Within DFT-r2SCAN, a dilute Ga impurity in Fe2P-type Pd2Ge (remark: it replaces Ge) is found to have a heat of solution at saturation of 0.04 eV and a change of volume of -0.3 Å³ per solute atom. A dilute Cu impurity in InEu3O (space group Pm-3m, no. 221) was studied in r2SCAN+rVV10 (remark: it replaces In), where its heat of solution at saturation equals 0.40 eV, its change of volume equals -6.6 Å³ per solute atom and its solute moment equals 0.2 μB. Within DFT-r2SCAN, a dilute Sn impurity in Cr5Ge3 (space group I4/mcm, no. 140) (remark: it replaces Ge) is found to have a heat of solution at saturation of 0.76 eV and a change of volume of 11.2 Å³ per solute atom. Within DFT-r2SCAN, a dilute La solute on Nb's site in NbN (space group Fm-3m) is found to have a heat of solution at saturation of 0.45 eV and a change of volume of 18.0 Å³ per solute atom. Dilute O at the B position (OB) in AlB2-type scandium diboride was studied in DFT-r2SCAN, where its heat of solution at saturation equals 4.24 eV, its change of volume equals 2.0 Å³ per solute atom and its strongest binding with a neighbouring vacancy equals 2.17 eV. A dilute Al solute in laitakarite (Bi4Se3) (space group R-3m) was studied in r2SCAN+rVV10 (remark: it replaces Bi), where its heat of solution at saturation equals 0.97 eV and its change of volume equals -13.2 Å³ per solute atom. A dilute Co solute in antiperovskite Mn3CuN (space group Pm-3m) was studied in DFT-r2SCAN (remark: it replaces Cu), where its heat of solution at saturation equals 0.55 eV, its change of volume equals -2.1 Å³ per solute atom and its solute moment equals 2.0 μB. Within DFT-r2SCAN, a dilute Nb impurity in VGe2 (vanadium digermanide) (space group P6222, no. 180) (remark: it replaces V) is found to have a heat of solution at saturation of -0.12 eV and a change of volume of 6.0 Å³ per solute atom.